crystal, symmetry, system, theory, remark, result, experiment
VNb4N5, P6_3/mmc, "double counting: fixed, bands: pbesol, kelvin: 600", PBEsol+DMFT at 600 K with a fixed double counting, -, share of the density of states projected onto magnetic ions at the poorer gap edge in dynamical mean-field theory (0 if there is no gap or a wide band sets it) 0.00 %, -
Hf3LaN4, R-3m, -, r²SCAN, -, ρ_calc 11.73 g/cm3; ΔE vs. competing phases 21 meV atom⁻¹; cohesive energy (E_coh) 7.11 eV atom⁻¹; D(EF) 0.25 per eV per atom, -
Cr2O2BrF, Pmm2, -, r²SCAN+U+rVV10 shifted to the HSE06 gap, -, refractive index at 589 nm for light polarized along a 2.22; refractive index at 589 nm for light polarized along b 2.12; refractive index n in the crystallographic c direction at λ = 589 nm 2.10, -
La3SbO3, C2/m, -, r²SCAN, -, shear modulus of elasticity 35.7 GPa; tensile modulus 94.0 GPa; Poisson ratio 0.32; ρ_calc 6.26 g/cm3; bulk modulus B 84.7 GPa; AU 0.16, -
InZn5Sr12, Immm, -, r²SCAN, -, nearest-neighbour Zn–Zn distance 2.54 Å; Sr–Zn nearest-neighbor distance 3.31 Å; Sr–In nearest-neighbor distance 3.61 Å, -
Sn2RuCa2, C2/m, -, r²SCAN, -, C46 -3.2 GPa, -
RbCsSiTeSe2, C2/m, -, r²SCAN+rVV10, -, energy above the hull (EAH) 1 meV atom⁻¹; cohesive energy (E_coh) 3.44 eV atom⁻¹; ρ_calc 4.01 g/cm3; ΔHf (incl. SOC) -1.051 eV atom⁻¹, -
ScAsTe, Pnma, -, rev-vdW-DF2, -, atomic volume 22.2 Å³ per atom, -
BGO, I-43d, -, LAK, -, stiffness matrix element C33 122 GPa; stiffness matrix element C44 40.7 GPa; stiffness matrix element C66 40.7 GPa, "C44 = 43.6 GPa (single crystal, 298 K)"
SnAuCu2(001) surface, Pmmn, -, PBEsol, -, γ_surf 0.85 J m⁻², -
scandium tellurate, P321, holes, r²SCAN with spin–orbit coupling, "The holes are so heavy that they may hop rather than move in bands, which the calculation assumes", maximum power factor divided by relaxation time at room temperature 5.8 ×10¹⁰ W/(m K² s); maximum power factor divided by relaxation time at 600 K 7.5 ×10¹⁰ W/(m K² s); maximum power factor divided by relaxation time at 900 K 8.2 ×10¹⁰ W/(m K² s), -
Zr4C2SSe, P-6m2, -, r²SCAN, -, DOS near EF (about ±0.2 eV) 0.205 states/eV per atom, -